Calculated properties

Task: estimate the HSE06, as a correction to r²SCAN result for the Mo2CaO4(100) surface (#119).
Answer: surface electron affinity by HSE06 4.44 eV and surface ionisation energy by HSE06 6.22 eV